Task: estimate the HSE result for H4NF (space group P-43m).
Answer: calculated band gap Eg 8.59 eV

Task: estimate the HSE06 with spin–orbit coupling result for electrons in NaBa2IO6 (space group Fm-3m).
Answer: peak τ-scaled power factor σS²/τ at room temperature 2.9 ×10¹⁰ W/(m K² s), peak τ-scaled power factor σS²/τ at 600 K 7.8 ×10¹⁰ W/(m K² s) and peak τ-scaled power factor σS²/τ at 900 K 14 ×10¹⁰ W/(m K² s)

Q: What does r²SCAN give for V3WIr4 (space group Cmmm, no. 65)?
A: The unscreened intraband plasma energy is 5.32 eV, the smallest principal value of unscreened ħω_p is 4.35 eV, the αs (opaque sample) is 37 %, the luminous transmittance of a 10 nm thick film is 11 %, the width of the hyperbolic region is 0.00 eV and the average interband contribution to Im(ε) in the 800–2500 nm range is 42.

Q: What does r²SCAN give for the (22-1) facet of lithiowodginite (LiTa3O8) (O-terminated, with O, 2 O, O, O and LiTa3 beneath)?
A: The change in distance of the outermost O atoms from the slab midplane on relaxation is -0.09 Å.